Compound	Symmetry	System	Functional	Total magnetic moment per atom [μ_B/atom]
WVS8	P1	-	r2SCAN+D4	0.00
Fe2Mn5Cr	I4/mmm	-	r²SCAN	1.35
CrCdF6	R-3	cell parameters taken from CdMoF6	r²SCAN	0.25
Fe4Ag5	I4/mmm	-	v2-sregTM	1.22